Computed values

r²SCAN+rVV10 run on K3BiO4 (P2/c) finished: volume of the conventional unit cell (16 atoms) = 271.0 Å³
AM05 run on CuInSb (P4/nmm) finished: unit cell volume (Z = 2) = 130.3 Å³
r²SCAN+rVV10 run on Nb4Te7Se (Cm) finished: unit cell volume = 646.5 Å³, number of formula units Z = 2, volume per atom = 26.94 Å³
BEEF-vdW run on 1T-chromium ditelluride finished: cell volume = 81.39 Å³, number of atoms in the cell = 3
r²SCAN+rVV10 run on MgNiCu2Sb2 (I212121) finished: unit cell volume (Z = 4) = 422.2 Å³
GGA-PBE run on GaScBN3 (P3m1) finished: unit-cell volume = 129.8 Å³, number of formula units Z = 2, volume per atom = 10.82 Å³
MACE-MPA-0 (machine-learned potential) run on HfTaZn (Ima2) finished: unit cell volume (12 atoms) = 215.5 Å³
r²SCAN+rVV10 run on RbKB24N24(N3)2 (P1) finished: unit cell volume = 611.0 Å³, number of atoms in the cell = 56
r²SCAN run on InAl2P3 (Cc) finished: unit cell volume = 530.4 Å³, number of formula units Z = 4, volume per atom = 22.10 Å³
r²SCAN run on Eu2YBe2Si4 (P-3m1) finished: unit cell volume = 174.1 Å³, number of atoms in the cell = 9, volume per atom = 19.34 Å³
PET-OMat-S (machine-learned potential) run on InGaNAs (Pmm2) finished: cell volume (Z = 1) = 77.87 Å³, volume per atom = 19.47 Å³
r²SCAN run on rock-salt strontium monoselenide finished: conventional cell volume = 247.4 Å³, number of atoms in the cell = 8